First-principles data

Formula, Symmetry, Method, Volume [Å³/atom]
Cu₇Al, Fm3̄m, r²SCAN, 12
K₄Na₂BiAs, P6̄m2, r²SCAN+rVV10, 35